Compound, Space group, Theory, Result
GaAlPSb, Pmc21, HSE06, unit-cell volume 195.8 Å³; number of atoms in the cell 8; volume per atom 24.48 Å³
CaBiS2I, "C2/m, No. 12", rev-vdW-DF2, unit-cell volume (20 atoms) 574.6 Å³
Zn7Al, I4/mmm, PET-MAD-S 1.6 (machine-learned potential), unit-cell volume (Z = 2) 232.7 Å³
RhCuAl6, Cmmm, r2SCAN, unit-cell volume (16 atoms) 235.4 Å³; volume per atom 14.71 Å³
IrCo3Si4, "R3, No. 146", MACE-MPA-0 (machine-learned potential), "unit-cell volume (hexagonal axes, Z = 3) 275.2 Å³"
K2PoI6, I4/m, PET-MAD-S 1.6 (machine-learned potential), unit-cell volume 791.1 Å³; number of atoms in the cell 18; volume per atom 43.95 Å³
Ta2Mn2Ir3Rh, Fmmm, PET-OMat-S (machine-learned potential), unit-cell volume 470.4 Å³; number of formula units Z 4
ZrTi2Pd4As4, Pm, r2SCAN, unit-cell volume 188.9 Å³; number of atoms in the cell 11; volume per atom 17.17 Å³